{"compound": "MgCdCu2", "space_group": "Fm-3m", "method": "TPSS", "conventional cell volume [Å³]": 246.6, "number of atoms in the cell": 16}